compound, space group, system, functional, remark, result
TaRu3, P-6m2, -, "r²SCAN, for the best-conducting or the mean polarisation", above a zero of ε1 at 1.13 eV that is too damped to count, E_pl of the lowest plasmon mode (best-conducting or average polarization) 11.13 eV
FeSCl7, P21/c, -, r²SCAN+U+rVV10, -, S–Cl nearest-neighbor distance 2.01 Å; Fe–Cl nearest-neighbor distance 2.20 Å
Rh2Pt3, I4/mmm, "neutral V_Pt (next to 4 Pt and 8 Rh), Rh-rich limit, 45-atom supercell", DFT-r2SCAN, -, E_f 1.14 eV
Hf4RuRh3, I4/mmm, -, DFT-r2SCAN, -, Hf 5d PDOS per atom integrated over occupied states 2.8; Hf 5d-band center vs. E_F (occupied states) -3.32 eV; Ru 4d PDOS per atom integrated over occupied states 7.4; Ru 4d-band center vs. E_F (occupied states) -3.03 eV; Rh 4d PDOS per atom integrated over occupied states 8.3; Rh 4d-band center vs. E_F (occupied states) -3.49 eV
HfPdCu2, Pmmn, -, DFT-r2SCAN, -, ε_2^inter(3 eV) 18; ε_2^inter(5 eV) 11
Na2CdZn3AlGaO8, P1, -, DFT-PBEsol, -, min. optical phonon freq. at Γ (imag. as negative) 79.62 cm^-1; ⟨ε_∞⟩ 3.860; mean long-wavelength refractive index 1.965
Fr3CoF6, P-1, -, r²SCAN+U, -, E_hull 0.0 meV/atom; ρ 6.35 g cm⁻³; energy of formation including the spin-orbit interaction -2.672 eV/atom
SrMg2WN4, Pmn21, calculated at 300 K, DFT-r2SCAN, -, 50% thermal conductivity accumulation frequency 51 cm^-1; 90% thermal conductivity accumulation frequency 143 cm^-1
Rb2CdCl2F2, I4/mmm, -, r²SCAN+SOC, -, valence-band spin-splitting energy 0.00 meV; valence-band spin-splitting coefficient α 0.00 eV Å; energy separation of the spin-split conduction bands 0.00 meV; SOC-induced spin-splitting parameter α (conduction band) 0.00 eV Å
YInAl2, P4/mmm, -, DFT-r2SCAN, -, worst-axis ρ_0λ 15.4 ×10⁻¹⁶ Ω m²
Pb3Se4, C2/m, -, DFT-PBEsol, -, "average DOS within approximately ±0.2 eV of the Fermi level 0.504 states/eV per atom; Hill shear modulus 10.17 GPa; isotropic Young's modulus in the Voigt–Reuss–Hill (VRH) scheme 27.71 GPa; ν_H 0.363; speed of sound (longitudinal, polycrystalline) 2.497 km/s; shear sound speed (polycrystalline) 1.159 km/s"
Cd2Fe3Si, R-3m, -, HSE12s, -, net magnetic moment μ 1.47 Bohr magnetons per atom
(-121)-oriented LaSm2Th4N7 surface, P1, -, DFT-r2SCAN, -, surface formation energy 1.14 J m-2
Pt2Ag4Au3, P-1, -, DFT-r2SCAN, -, ε_2^inter(0.5 eV) 57; ε_2^inter(0.75 eV) 30; ε_2^inter(1 eV) 19; ε_2^inter(1.25 eV) 18; ε_2^inter(1.5 eV) 17; ε_2^inter(2 eV) 14
Sb(0001)/1L-h-BN junction, -, -, r²SCAN+rVV10 with HSE06 band edges, -, Φ_Bn 3.039 eV; Φ_Bp 2.582 eV
Y2Ru3, Cmce, -, DFT-r2SCAN, -, reflectivity at 450 nm 58 %; reflectivity at 550 nm 56 %; reflectivity at 633 nm 56 %; reflectivity at 650 nm 57 %